First-principles data

When MgScNO (space group P4/mmm) is calculated with DFT-LDA, the cell volume (4 atoms) is 40.52 Å³.
We ran DFT (r2SCAN) on SnGeO4 (space group I41/a) and found that its cell volume is 248.4 Å³, its number of formula units Z is 4 and its volume per atom is 10.35 Å³.
We ran MACE-MPA-0 (machine-learned potential) on Ag2NbAsO6 (space group R32) (remark: doubtful: it relaxed to a cell whose proportions differ from the given one's by over 8%) and found that its cell volume (hexagonal axes) is 470.5 Å³ and its number of atoms in the cell is 30.
When Ti6N (space group C2/m, #12) is calculated with DFT (r2SCAN), the cell volume is 215.6 Å³ and the number of formula units Z is 2.
When IrCu3 (space group Pnma, #62) is calculated with DFT (r2SCAN), the cell volume is 197.6 Å³ and the number of formula units Z is 4.
When CaMg2Se3 (space group P-3m1, #164) is calculated with SCAN, the cell volume is 132.8 Å³ and the number of formula units Z is 1.
We ran PET-MAD-S 1.6 (machine-learned potential) on ZrWSn2Se6S2 (space group C2/m, #12) and found that its cell volume (24 atoms) is 618.5 Å³.
We ran PBE+rVV10L on Ti3InN4 (space group Pm-3m, #221) and found that its cell volume is 83.71 Å³, its number of atoms in the cell is 8 and its volume per atom is 10.46 Å³.